formula & system & method & remark & formation energy (charge 0) [eV] \\
\hline
a-O-Sn (33.3 at.% Sn, balance O) & $\mathrm{P_{Sn}}$, site-averaged, E$_F$ at VBM, chemical potentials referenced to black P and gray Sn & DFT (r2SCAN) & the same calculation in HSE06 failed its lab check; a learned potential made the glass; only 1 of 6 sites gave a value & -0.80 \\